At the SevenNet-0+D3(BJ) (machine-learned potential) level, β-dimagnesium diphosphate shows a volume of the unit cell (Z = 2) of 235.7 Å³.

According to MACE-MPA-0 (machine-learned potential), Pb$_{5}$SSe$_{2}$Te$_{2}$ (#160) has a volume of the conventional unit cell (hexagonal axes) of 948.8 Å³ and a number of formula units Z of 3.

At the PET-OMat-S (machine-learned potential) level, WHfTiO$_{6}$ (#149) shows a unit cell volume (9 atoms) of 105.3 Å³ and a volume per atom of 11.71 Å³.

According to Stillinger-Weber (force field), Cd$_{3}$ZnSe$_{4}$ (#121) has a volume of the unit cell (16 atoms) of 422.2 Å³ and a volume per atom of 26.39 Å³.

According to r²SCAN+rVV10, C16H10O2S (P-1) has a volume of the unit cell (58 atoms) of 593.9 Å³.

According to GGA-PBEsol, Mg$_{2}$Zn$_{4}$S$_{2}$Te$_{3}$Se (#5) has a cell volume V of 604.6 Å³, a number of formula units Z of 2 and a volume per atom of 25.19 Å³.

According to r²SCAN+rVV10, NaBiTeSe (#160) has a unit cell volume (hexagonal axes) of 351.0 Å³, a number of formula units Z of 3 and a volume per atom of 29.25 Å³.

At the HSE06 hybrid DFT level, TiCuAg (#194) shows a volume of the unit cell of 90.73 Å³ and a number of atoms in the cell of 6.

According to r2SCAN meta-GGA, TaCuGe (#62) has a volume of the conventional unit cell (Z = 4) of 174.7 Å³ and a volume per atom of 14.56 Å³.

According to GFN1-xTB (tight binding), GeSi$_{2}$ (#44) has a volume of the conventional unit cell (12 atoms) of 272.8 Å³.

According to GGA-PBE, YAl$_{3}$Si (#156) has a volume of the unit cell of 106.2 Å³ and a number of atoms in the cell of 5.

At the r2SCAN meta-GGA level, La$_{3}$Rh$_{7}$Pd$_{2}$ (#166) shows a unit cell volume (hexagonal axes) of 657.0 Å³ and a number of atoms in the cell of 36.

At the GGA-PBEsol level, ZrAlC$_{2}$ (#123) shows a cell volume (4 atoms) of 46.02 Å³.

At the r2SCAN meta-GGA level, NbRuPd2 (P4/mmm) shows a conventional cell volume of 59.76 Å³, a number of atoms in the cell of 4 and a volume per atom of 14.94 Å³.

According to MACE-MPA-0 (machine-learned potential), AgCuAsS3 (Cc) has a volume of the conventional unit cell of 502.6 Å³ and a number of formula units Z of 4.

According to HSE06 hybrid DFT, BaTeS$_{3}$ (#62) has a cell volume V of 583.2 Å³ and a number of formula units Z of 4.